{"compound": "La6SiP2Te3", "space_group": "C2/m", "method": "r²SCAN+rVV10", "Drude plasma frequency [eV]": 3.21, "root-mean-square Fermi velocity [×10⁵ m/s]": 5.64, "figure of merit ρ0λ [×10⁻¹⁶ Ω m²]": 28.0, "minimum plasma frequency [eV]": 2.71, "highest plasma frequency ωp in any direction [eV]": 3.51, "figure of merit ρλ along the optimal transport axis [×10⁻¹⁶ Ω m²]": 23.9}
{"compound": "ScCrC2", "space_group": "P6_3/mmc", "method": "r²SCAN", "elastic stiffness C11 [GPa]": 342, "elastic stiffness C12 [GPa]": 106, "elastic stiffness C13 [GPa]": 100, "elastic stiffness C33 [GPa]": 417, "elastic stiffness C44 [GPa]": 158}